r2SCAN gives ZnTiF6 (space group Fm-3m) (+3% biaxial strain in the (001) plane) a ΔE vs. the undeformed cell of 15.83 meV per atom and an average in-plane stress (tensile positive) of 5.221 GPa.

r2SCAN+rVV10 predicts that Y2In3PaTe6 (space group C2/m) has a Te 5p contribution to N(E$_{F}$) in states per eV per Te atom of 0.040.